Calculations on CmTiO4 (#13) with DFT (r2SCAN) yield a cell volume V (12 atoms) of 144.6 Å³.
Calculations on V2Sr3O8 (#166) with MACE-MPA-0 (machine-learned potential) yield a cell volume V (hexagonal axes, Z = 3) of 573.5 Å³.
With MACE-MPA-0 (machine-learned potential), we obtain for LaMgSi2 (#141) a cell volume (Z = 8) of 685.0 Å³.
Calculations on AgCuCa10 (#139) with HISS yield a cell volume V of 912.9 Å³, a number of formula units Z of 2 and a volume per atom of 38.04 Å³.
Calculations on ZnPdSm (#189) with optPBE-vdW yield a unit cell volume of 193.8 Å³ and a number of formula units Z of 3.
With DFT-PBEsol, we obtain for Ga2In3AsP4 (#44) a unit-cell volume (20 atoms) of 473.8 Å³.
With vdW-DF, we obtain for SbInO3 (#161) a volume of the unit cell (hexagonal axes) of 478.4 Å³, a number of formula units Z of 6 and a volume per atom of 15.95 Å³.
With DFT (r2SCAN), we obtain for ζ-Nb4C3 a volume of the conventional unit cell (hexagonal axes) of 262.3 Å³, a number of atoms in the cell of 21 and a volume per atom of 12.49 Å³.
Calculations on B2 PtAl (Pm-3m) with SCAN yield a unit cell volume of 27.99 Å³ and a number of atoms in the cell of 2.
With DFT (LDA), we obtain for Ca2SnO4 (Pbam) a unit cell volume of 176.4 Å³ and a number of formula units Z of 2.
Calculations on fluorite CaF2 with PBE+D3(BJ) yield a unit-cell volume of 163.4 Å³ and a number of atoms in the cell of 12.
With hybrid DFT (HSE06), we obtain for Ce2SO3 (#224) a conventional cell volume of 188.0 Å³ and a number of formula units Z of 2.
With DFT-PBEsol, we obtain for CoP2 (#205) a conventional cell volume (Z = 4) of 154.4 Å³.
Calculations on CdCo3V4O12 (Im-3) with DFT (r2SCAN) yield a unit cell volume (Z = 2) of 392.2 Å³.
With DFT (r2SCAN), we obtain for AuNi2 (#147) a unit-cell volume (Z = 6) of 236.3 Å³.
Calculations on PtZn2Ga (P63/mmc) with DFT-PBEsol yield a unit cell volume (8 atoms) of 123.4 Å³ and a volume per atom of 15.43 Å³.
Calculations on W3NbS4Se4 (#6) with DFT (LDA) yield a volume of the unit cell (Z = 1) of 223.5 Å³ and a volume per atom of 18.62 Å³.
With rev-vdW-DF2, we obtain for Mg2SeCl2 (#164) a volume of the unit cell of 108.9 Å³ and a number of formula units Z of 1.
Calculations on Sr3TiSiO7 (I4mm) with hybrid DFT (HSE06) yield a unit cell volume (24 atoms) of 287.4 Å³ and a volume per atom of 11.98 Å³.
Calculations on Sr3Ge2O7 (I4/mmm) with DFT-PBE yield a unit cell volume (Z = 2) of 302.2 Å³.
With r2SCAN+SOC, we obtain for AlSc2SiGe (#44) a unit cell volume of 179.7 Å³, a number of atoms in the cell of 10 and a volume per atom of 17.97 Å³.
With SCAN, we obtain for Pb3SeTe2 (#12) a unit-cell volume (Z = 4) of 780.2 Å³.
Calculations on In5AgCa (#123) with r2SCAN+SOC yield a conventional cell volume of 175.1 Å³ and a number of formula units Z of 1.
With r2SCAN+rVV10, we obtain for chalcopyrite CuInSe2 (I-42d) a unit-cell volume (16 atoms) of 387.4 Å³.
With DFT-PBE, we obtain for RuBiO3 (#161) a unit cell volume (hexagonal axes, 30 atoms) of 370.4 Å³.
Calculations on CrBa2SbO6 (#225) with DFT-PBEsol yield a cell volume V (40 atoms) of 516.0 Å³.
With DFT-PBEsol, we obtain for TiNiGePb (#31) a unit-cell volume of 142.5 Å³, a number of formula units Z of 2 and a volume per atom of 17.81 Å³.
With DFT (r2SCAN), we obtain for HfFeZn4 (F-43m) a unit cell volume of 333.8 Å³ and a number of formula units Z of 4.
With Stillinger-Weber (force field), we obtain for Cd3Se2Te (I-4m2) a unit cell volume (12 atoms) of 356.2 Å³ and a volume per atom of 29.69 Å³.
With DFT (r2SCAN), we obtain for AlInTi2 (#123) a unit cell volume of 69.94 Å³ and a number of formula units Z of 1.
Calculations on Rh2AgSi (#123) with DFT (r2SCAN) yield a unit cell volume of 56.24 Å³ and a number of atoms in the cell of 4.
Calculations on SnAu2 (#36) with DFT (r2SCAN) yield a unit cell volume (Z = 4) of 250.8 Å³.